Computed values

## Sc13Zr3 (Amm2)
r2SCAN results
second-order elastic constant C$_{44}$: 38.5 GPa
second-order elastic constant C$_{55}$: 37.2 GPa
second-order elastic constant C$_{66}$: 38.5 GPa

## Rb$_{3}$Zr$_{2}$P$_{5}$S$_{18}$ (Cc)
r2SCAN+rVV10 results
hull distance: 0.0 meV/atom
E$_{coh}$: 4.05 eV atom⁻¹
density: 2.56 g/cm3

## NbMoCr$_{3}$C$_{2}$ (Cm), +2% strain along the [001] axis, no transverse cell relaxation
HSE06 results
remark: doubtful: the average over energy may be far from the value at the Fermi level itself, and can even change the other way
density of states within about 0.2 eV of the Fermi energy: 0.416 states/eV per atom

## RuB$_{2}$/Ge(110)
r2SCAN with HSE06 band edges results
remark: this method failed its lab check
n-type Schottky barrier height: 0.63 eV
p-type Schottky barrier height: 0.02 eV